Compound; Space group; System; Functional; Surface electron affinity (EA) [eV]
ordered Mg0.25Zn0.75S(001); Pm, no. 6; top layer ZnS, then MgS, from the bulk band edges; r²SCAN; 3.81